| Formula | Space group | Theory | Theoretical band gap [eV] |
|---|---|---|---|
| K4NiO4 | I-4, tetragonal | DFT-HSE06 | 2.81 |
| NaTiO(AsO4) | Cmme, orthorhombic | DFT-HSE06 | 5.58 |